DFT results

We ran HSE06 on CaAgPO4 (space group Cmcm) and found that its lattice thermal conductivity along a at 300 K by the Boltzmann equation in HSE06 is 2.18 W/(m K), its lattice thermal conductivity along b at 300 K by the Boltzmann equation in HSE06 is 1.88 W/(m K), its lattice thermal conductivity along c at 300 K by the Boltzmann equation in HSE06 is 3.03 W/(m K), its free path beyond which half of the heat is carried at 300 K by the Boltzmann equation in HSE06 is 4.2 nm, its mean lattice thermal conductivity with one isotope of each element at 300 K by the Boltzmann equation in HSE06 is 2.37 W/(m K) and its share of the heat-carrying phonons' scattering that is by four-phonon collisions at 300 K by the Boltzmann equation in HSE06 is 18.5 %.

When Cu2FeGeSe4 (space group I-42m, no. 121) is calculated with HSE06 (remark: without scattering by spins), the lattice thermal conductivity along a at 300 K by the Boltzmann equation in HSE06 is 5.91 W/(m K), the lattice thermal conductivity along b at 300 K by the Boltzmann equation in HSE06 is 5.91 W/(m K), the lattice thermal conductivity along c at 300 K by the Boltzmann equation in HSE06 is 5.40 W/(m K), the mean lattice thermal conductivity with one isotope of each element at 300 K by the Boltzmann equation in HSE06 is 5.79 W/(m K) and the lattice thermal conductivity in its best direction at 300 K by the Boltzmann equation in HSE06 is 5.91 W/(m K).